| Crystal | Space group | Theory | Unit cell volume (Z = 1) [Å³] |
|---|---|---|---|
| SiBAsO6 | P1, #1 | r2SCAN+rVV10 | 96.93 |